Computed values

PtCuGa$_{2}$ (P-1, #2); r²SCAN; hull distance: 112 meV atom⁻¹; cohesive energy (E$_{coh}$): 4.17 eV per atom; DOS(E$_{F}$): 0.28 per eV per atom; bare linear specific-heat coefficient γ$_{b}$: 2.60 mJ/(mol K²); mass density: 10.73 g/cm^3; E$_{form}$ (SOC): -0.347 eV per atom
Cs$_{2}$AgCuCl$_{6}$ (I4/mmm, #139); PBEsol+DMFT; coefficient of the T-linear term in the electronic heat capacity: 4.94 mJ/(mol K²)